Q: What does r2SCAN+rVV10 give for PaCa3Na2Te6 in C2/m?
A: The electric field gradient Vzz at Na is 0.059 ×10²¹ V/m², the ηQ(Na) is 0.40, the Na quadrupolar coupling magnitude is 0.149 MHz and the highest NQR transition frequency for Na is 0.076 MHz.

Task: estimate the r2SCAN result for BaCuIn3 in I4mm.
Answer: temperature coefficient of resistance (TCR) at 300 K 0.34 % per K, volume resistivity at 77 K 3.3 μΩ cm, 8 nm wire resistivity at 300 K along the best of three axes 30 μΩ cm, electronic mean free path λ at T = 300 K weighted by contribution to the current 10 nm, Drude momentum relaxation time at 300 K 11 fs and electronic thermal conductivity LσT at 300 K (Wiedemann–Franz) 47 W m⁻¹ K⁻¹

Task: estimate the r2SCAN result for TlAu2Li5 in I4/mmm.
Answer: formation enthalpy -0.40 eV/atom

Task: estimate the r2SCAN result for ZnRu2Hf in P4/mmm.
Answer: ωp 5.62 eV, r.m.s. Fermi speed 4.64 ×10⁵ m/s, ρλ 8.00 ×10⁻¹⁶ Ω m², smallest principal plasma frequency 5.27 eV, ħω_p (max) 6.27 eV and ρλ product along the best axis 6.25 ×10⁻¹⁶ Ω m²

Task: estimate the r2SCAN result for Zn4MgO5 in I4/mmm (+0.75% isotropic strain within the (100) plane).
Answer: length of lattice vector c 21.48 angstrom, crystallographic density Dx 6.215 g cm⁻³, mean NN distance 2.129 angstrom, shortest O–neighbor distance in the first coordination shell 2.118 angstrom, distance from O to its farthest first-shell neighbor 2.170 angstrom and perpendicular strain ε⊥ along the (100) normal -0.573 %

Q: What does r2SCAN+rVV10, from the optical spectrum give for SnTi2 in P63/mmc?
A: The free-carrier plasma frequency ωp is 1.69 eV.

Q: What does r2SCAN+rVV10 give for Al2Ba3As4 in Pnma?
A: The mean atomic volume is 29.0 Å3/atom.

Task: estimate the PBEsol+D3(BJ) result for Sr2SSe in R3m.
Answer: total-energy difference E − E_P4/mmm 76.33 meV atom⁻¹

Task: estimate the r2SCAN+U result for Rb4MnF6 in R-3c.
Answer: electron effective mass m* 0.52 m₀

Q: What does r2SCAN give for Be2Si2AsP3 in C2?
A: The high-frequency edge of the phonon DOS is 606 1/cm, the highest zone-centre LO frequency is 606 1/cm, the mean phonon frequency is 362 1/cm, the Debye temperature ΘD based on the mean phonon frequency ⟨ω⟩ is 694 K, the largest phonon band gap is 59 1/cm and the zero-point energy (ZPE) is 67.2 meV atom⁻¹.

Task: estimate the r2SCAN+rVV10 result for SnSe in Fmm2.
Answer: average net Bader charge per Sn atom 0.89 e and average net Bader charge per Se atom -0.89 e

Q: What does r2SCAN+rVV10 give for BiGeNbSe6 in P1?
A: The net spin moment is 0.00 μ_B/atom.